Simulation summary

Calculations on HfTiN [C2/m] with r2SCAN meta-GGA yield an average QTAIM charge of Hf of 0.76 e, an average QTAIM charge of Ti of 1.16 e and an average QTAIM charge of N of -1.93 e.
With r2SCAN meta-GGA, we obtain for HfTi$_{12}$Sn$_3$ [No. 47] a heat of formation of -0.2 eV atom⁻¹.
Calculations on a nickel atom occupying a tin lattice site in CdSnAsP [No. 24] with HSE06 hybrid DFT yield a (−/2−) charge transition level above the VBM of 0.65 eV and a (−/2−) charge transition level below the CBM of 0.10 eV.
With HSE06 hybrid DFT, we obtain for RbPuO3(SeO3) [P1] a computed energy band gap of 3.0 eV.
Calculations on NiCr$_{11}$S$_{16}$ [No. 2] with r2SCAN meta-GGA yield a modulus of elasticity in shear of 47.8 GPa, a Young's modulus E of 120 GPa, a ν of 0.25, a D$_{calc}$ of 4.04 g/cc, a bulk modulus under hydrostatic loading of 80.0 GPa and a universal anisotropy of 0.31.
Calculations on Ag$_2$CuRhCl$_6$ [No. 1] with HSE06 hybrid DFT yield a computed energy band gap of 2.2 eV.
With r2SCAN+rVV10, we obtain for NaAlI$_4$(010) surface [No. 62] (terminated by a half layer of I over NaAlI$_2$) a surface energy of 0.1 J m⁻².
Calculations on Y$_4$Rh$_2$Pd [No. 122] with r2SCAN meta-GGA yield an abs. cross section per particle volume (small sphere in water, 400–700 nm) of 15 μm²/μm³ and an abs. cross section per particle volume (small sphere in water, 700–1350 nm) of 5.0 μm²/μm³.
With r2SCAN meta-GGA, we obtain for Mg2ZnN2 [C2/m] an α$_e$ of 0.657, an E$_b$ (electron polaron) of 43 meV, a polaron mass for electrons of 0.25 mₑ and a mean energy of the longitudinal polar phonons of 65 meV.
Calculations on P21/m In6S7(100) on R3m BaTiO3(11-20) with r2SCAN+rVV10 with HSE06 band edges yield a valence-band offset (In$_6$S$_7$ minus BaTiO$_3$) of 3.13 eV and a conduction-band offset (In$_6$S$_7$ minus BaTiO$_3$) of 0.164 eV.
With r2SCAN shifted to the HSE06 gap, we obtain for TbVO4 [I41/amd] (remark: 4f levels left out) a direct optical absorption onset E$_{onset}$ at 1 μm⁻¹ of 4.84 eV, a computed absorption onset energy minus bandgap of 0.34 eV, a direct optical absorption onset E$_{onset}$ at 10 μm⁻¹ of 5.24 eV, an absorption coefficient at 589 nm from direct transitions of 0.00 per μm and a photovoltaic efficiency limit of a 0.5 μm film from direct optical transitions of 0.0 %.
With r2SCAN+rVV10, we obtain for ordered K$_{0.5}$Na$_{0.5}$Cu$_3$S$_2$ [No. 166] a heat of formation of -0.5 eV atom⁻¹.
With r2SCAN meta-GGA, we obtain for BaAg$_3$Al [No. 63] a bulk modulus K of 52 GPa.
With r2SCAN+rVV10, we obtain for C2GeSi [R3m] (at 2 GPa) a volumetric strain of -2.131 %.
Calculations on ordered In$_{0.5}$Ga$_{1.5}$O$_3$ [No. 148] with r2SCAN meta-GGA yield a lowest optical-branch frequency at the BZ center (negative for an imaginary mode) of 110.8 cm^-1, a κ$_l$,avg (300 K) of 5.698 W m-1 K-1, a phonon thermal conductivity perpendicular to the c-axis at 300 K of 6.154 W m-1 K-1 and a lattice thermal conductivity (κ$_{xx}$ + κ$_{yy}$ + κ$_{zz}$)/3 at 300 K with one isotope per element of 5.708 W m-1 K-1.
With r2SCAN with spin–orbit coupling, we obtain for Co$_2$Ni$_3$ [No. 166] a m$_L$(Co) with spins along the c direction of 0.070 μB and an orbital moment μ$_L$ of Co for spins parallel to the a axis of 0.072 μB.
With r2SCAN meta-GGA, we obtain for Y$_6$Mn$_3$Ni$_7$Ga$_2$(11$\bar{2}$) surface [No. 12] (remark: perhaps lowered by a distortion) a surface energy of 1.4 J m⁻².
Calculations on RbZnCl$_3$ [No. 36] with r2SCAN+rVV10 yield a nearest-neighbour bond length d(Zn–Cl) of 2.22 Å and a nearest-neighbour bond length d(Rb–Cl) of 3.39 Å.
Calculations on BaCo$_4$N$_2$ [No. 12] with r2SCAN meta-GGA yield a V/N of 14 Å3/atom.
Calculations on Sr16Cu8O16(BO3)(CO3)7 [P1] with r2SCAN meta-GGA yield a saturation magnetization of 0.002 T and a P(E$_F$) of -3 %.
Calculations on N on O's site in ZnInGaO4 [Cmcm] (site 8g at 0.24 0.51 0.25, in the growth that favours it most) with r2SCAN with HSE06 band edges yield an energy of defect formation with the Fermi level at the gap centre of 2.90 eV.
Calculations on Sc4Te3Se [Cmmm] with r2SCAN meta-GGA yield an ε$_1$ at 633 nm of -0.66 and an imaginary part of the relative permittivity at 633 nm of 5.2.
With derived from DFT (r2SCAN), we obtain for Zn$_2$PN$_3$ [No. 36] an E$_g$ (r2SCAN starting point of G0W0) of 3.17 eV.
With r2SCAN meta-GGA, we obtain for Al$_7$S$_{10}$ [No. 155] a mean atoms-in-molecules (AIM) basin volume for Al of 5.6 Å³ and a mean atoms-in-molecules (AIM) basin volume for S of 34.0 Å³.